DFT results

1. Na2Cd(PO4)F in Pnma: r2SCAN elastic constant C44 41.1 GPa, elastic constant C55 38.8 GPa, elastic constant C66 37.3 GPa
2. diamond-cubic Ge, complex formed by substitutional gallium and substitutional gallium (GaGe–GaGe): HSE06 E_CBM - E(-/0) 0.64 eV
3. a-Te53Si47: r2SCAN+rVV10 (remark: a learned potential made the glass; its conductivities tend to be high) Cahill-Pohl minimum thermal conductivity at 300 K 0.33 W/mK, high-temperature limit of the Cahill-Pohl minimum thermal conductivity 0.34 W/mK, longitudinal wave velocity 2.87 km s⁻¹, transverse sound velocity 1.62 km s⁻¹
4. a-Al0.4O0.6, tantalum substituting for aluminum (TaAl): HSE06 (remark: this method failed its lab check; a learned potential made the glass) site-to-site spread (1σ) of the (+2/+1) transition level above the valence band maximum 0.26 eV, site-to-site spread (1σ) of the (+1/0) transition level above the valence band maximum 0.21 eV, site-to-site spread (1σ) of the (0/-1) transition level above the valence band maximum 0.53 eV, site-to-site spread (1σ) of the (+1/-1) transition level above the valence band maximum 0.30 eV
5. C24H44Cu2O10 in P-1: r2SCAN+rVV10 shifted to the HSE06 gap long-wavelength index of refraction 1.53, ε_inf 2.34, refractive index at a wavelength of 589 nm 1.54, long-wavelength Δn 0.029, birefringence value (Δn) at λ = 589 nm 0.028, Abbe number 51
6. ScTiAu2 in Pmm2, 1 + 1 superlattice: SevenNet-l3i5 (machine-learned potential) B0 109 GPa
7. La8Nb7O22 in Ccc2: r2SCAN elastic constant C44 126 GPa, elastic constant C55 65.9 GPa, elastic constant C66 0.9 GPa
8. Sr3Al3Ge2 in Cmcm: r2SCAN Al 3p electron count per atom (filled states) 2.5, centre of gravity of the occupied Al 3p states with respect to the Fermi energy -2.51 eV, Ge 4s electron count per atom (filled states) 1.4, centre of gravity of the occupied Ge 4s states with respect to the Fermi energy -9.09 eV, Ge 4p electron count per atom (filled states) 3.5, centre of gravity of the occupied Ge 4p states with respect to the Fermi energy -2.77 eV
9. Ti3Pt3Ge2Si in I-4m2: PBEsol lowest q = 0 optical phonon frequency ν_opt (minus sign if imaginary) 91.47 cm-1
10. SrLaMgTaO6 in Pc, yttrium substituting for strontium (YSr): r2SCAN with HSE06 band edges (remark: further charges may be stable) unpaired-spin count for q = +1 0.00, unpaired-spin count for q = 0 1
11. Sc3Zn2Ga in P4/mmm: r2SCAN unscreened free-carrier plasma energy ħω_p 3.69 eV, smallest principal value of unscreened ħω_p 3.57 eV, lowest volume plasmon energy Ep 13.69 eV, solar energy absorption of an opaque layer 47 %, luminous transmittance of a 10 nm thick film 24 %, hyperbolic bandwidth 0.00 eV
12. LiAlB2O5 in C2/c: HSE06 calculated direct gap Eg^dir 7.22 eV, bandgap calculated with spin–orbit coupling (SOC) 7.20 eV
13. ZrNb2H6 in Immm: r2SCAN mean atomic volume 8.3 A^3/atom
14. Sr2Ir2Ga2B in C2/m: r2SCAN interband contribution to ε2 at 3 eV 9.8, interband contribution to ε2 at 5 eV 5.9
15. LaSiAs3 in Pna21: r2SCAN ratio of bulk to shear moduli (K/G) 1.54, longitudinal wave speed cL 4.47 km s⁻¹, speed of sound (transverse waves) 2.64 km s⁻¹, Debye-averaged speed of sound 2.93 km s⁻¹, Debye temperature θD 300 K, lower limit of lattice thermal conductivity 0.65 W/mK
16. C4N2S2BrCl in Pnma: r2SCAN+rVV10 m*_DOS (electrons) 8.5 m0, effective conduction band density of states (300 K) 6.2e+20 cm⁻³, energy distance from the lowest conduction band to the next 0.00 eV, hole effective mass 2.6 m0, effective hole mass for density of states calculations 2.5 m0, effective density of states in the valence band at 300 K 1e+20 cm⁻³
17. FePd4 in I4/m: r2SCAN Drude plasma frequency 4.27 eV, rms electron group velocity at EF 3.59 ×10⁵ m/s, ρ0 × λ 13.3 ×10⁻¹⁶ Ω m², lowest plasma frequency ωp 3.89 eV, maximum plasma frequency 4.45 eV, ρ × λ (best axis) 13.3 ×10⁻¹⁶ Ω m²
18. BaYAuSe3 in Pnma: r2SCAN+rVV10 convex hull distance ΔE_hull 30 meV/atom, cohesive energy 4.82 eV atom⁻¹, theoretical density 6.77 g cm⁻³, formation energy with SOC -1.734 eV atom⁻¹
19. Y2AgSi in Amm2: r2SCAN average Y Bader charge 1.66 e, average Ag Bader charge -1.58 e, average Si Bader charge -1.75 e
20. Rb2RhCl2F4 in I4/mmm: r2SCAN shifted to the HSE06 gap ordinary-ray index of refraction at a wavelength of 589 nm 1.70, refractive index n in the crystallographic c direction at λ = 589 nm 1.89
21. CuNi3Sn2S8 in Imm2: r2SCAN Weiss temperature -198 K, bandwidth of the spin-wave dispersion 217 meV
22. Bi10Mo3O24 in C2, interstitial Bi: r2SCAN with HSE06 band edges (remark: further charges may be stable) E_ZPL (hole capture, initial charge +1) 2.15 eV, dFC (hole capture, initial charge state +1) 0.66 eV, avg. phonon energy (h⁺ capture at q = +1) 39 meV, crossing-point barrier for nonradiative multiphonon hole capture by the center in charge state +1 0.83 eV, PL peak position for radiative hole capture by the +1 charge state 1.48 eV, PL band width W(300 K) for hole capture by the +1 state 0.48 eV
23. ZrTiNb2Mn8 in P3m1: MACE-MPA-0 (machine-learned potential) mean atomic volume 13.4 A^3/atom
24. GaAl2BP4(11-20) surface in P3m1, 9.2 Å film: HSE06 calculated direct band gap 1.873 eV